Q: What does DFT-r2SCAN give for Bi1 Cu1 Ge1 Y2 (P63/mmc, hexagonal)?
A: The unit cell volume is 238.2 Å³ and the number of atoms in the cell is 10.

Q: What does DFT-r2SCAN give for Cu3AsTe4 (I-42m)?
A: The unit cell volume is 423.8 Å³, the number of formula units Z is 2 and the volume per atom is 26.49 Å³.

Q: What does DFT-PBEsol give for Ti4Ga2Sn3Ge3 (Cm)?
A: The unit cell volume (24 atoms) is 418.9 Å³ and the volume per atom is 17.45 Å³.

Task: estimate the DFT-PBE result for Cs4TlNbBr12 (cesium thallium niobium bromide) (R-3m, rhombohedral).
Answer: unit cell volume (hexagonal axes, 54 atoms) 2198 Å³